Bi3Y10Te3 (P-62m, #189) was studied in r²SCAN+rVV10, where its energy above hull equals 45 meV/atom, its cohesive energy equals 4.67 eV/atom, its states at Fermi level equals 0.46 per eV per atom, its unenhanced Sommerfeld coefficient equals 17.1 mJ/(mol K²), its density equals 7.08 g/cm³ and its formation energy with spin-orbit coupling equals -0.985 eV/atom.
Ba8Pd2PtAu (P2/m) was studied in r²SCAN, where its energy above hull equals 0.0 meV/atom, its cohesive energy equals 3.35 eV/atom, its states at Fermi level equals 0.44 per eV per atom, its unenhanced Sommerfeld coefficient equals 12.5 mJ/(mol K²), its density equals 5.17 g/cm³ and its formation energy with spin-orbit coupling equals -0.537 eV/atom.